DFT results

| Compound | Symmetry | Case | Method | Result |
|---|---|---|---|---|
| La<sub>2</sub>Ni<sub>3</sub>Rh | R-3m, no. 166 | - | DFT-r2SCAN | unscreened Drude ħω_p 3.52 eV; lowest principal unscreened plasma frequency 3.40 eV; lowest volume plasmon energy E<sub>p</sub> 10.87 eV; absorptance averaged over the solar spectrum in the opaque limit 41 %; visible light transmission (VLT) through a 10 nm film 21 %; width of the photon-energy range with hyperbolic dispersion 0.00 eV |
| O<sub>7</sub>OsPr<sub>3</sub> | Cmcm, no. 63 | 189Os Mössbauer spectrum | DFT-r2SCAN | Os IS (vs. 189Ir source) 0.00 mm/s |
| Ba4Sr15Mg | P4/mmm | - | DFT-r2SCAN | magnetic moment per atom 0.00 Bohr magnetons per atom |
| Na2TeO4 | Pbcn | at 300 K | DFT-r2SCAN | frequency at 50% cumulative lattice thermal conductivity 71 cm-1; frequency at 90% cumulative lattice thermal conductivity 406 cm-1 |
| MnNi<sub>12</sub>Sb<sub>3</sub> | P4/mmm, no. 123 | - | DFT-PBEsol | rigidity modulus 83 GPa; elastic modulus 219 GPa |
| As<sub>2</sub>HfNi<sub>7</sub>(100) | I4/mmm, no. 139 | d<sub>slab</sub> = 7.4 Å | r2SCAN-L | average DOS within approximately ±0.2 eV of the Fermi level 0.774 states/eV per atom |
| RhSi<sub>2</sub>YZn | I-4m2, no. 119 | - | DFT-r2SCAN | λ at the reflectance dip 670 nm; reflectance R(λ<sub>dip</sub>) 45 % |
| C<sub>12</sub>H<sub>12</sub>Br<sub>2</sub>MnN<sub>4</sub>O<sub>2</sub> | C2/c, no. 15 | - | r2SCAN+rVV10 | AFM–PM transition temperature T<sub>N</sub> 1.7 K; mean-field ordering temperature 4.1 K; paramagnetic Curie temperature θ<sub>p</sub> -4.6 K; energy span of the magnon dispersion 0.45 meV; maximum magnon velocity v<sub>max</sub> 0.43 km/s |
| Ag<sub>2</sub>SSe<sub>2</sub>Te | Cc, no. 9 | - | r2SCAN+rVV10 | averaged Ag self-IFC 45 N/m; averaged Te self-IFC 146 N/m; averaged Se self-IFC 84 N/m; averaged S self-IFC 102 N/m |
| Bi<sub>2</sub>FO<sub>4</sub>Sc | C2/m, no. 12 | - | BEEF-vdW | theoretical energy gap 2.61 eV |
| Ag<sub>5</sub>CsTe<sub>3</sub> | P4<sub>2</sub>/mnm, no. 136 | using the r2SCAN-rVV10 relaxed structure | B3LYP | theoretical energy gap 0.91 eV |
| O<sub>6</sub>Pb<sub>4</sub>Ti | Cc, no. 9 | - | DFT-r2SCAN | powder d<sub>eff</sub> 6.56 pm/V; largest nonlinear optical coefficient d with fundamental and second harmonic polarised in the same direction 14.3 pm/V; nonlinear optical Miller delta δ<sub>M</sub> 0.096 pm/V |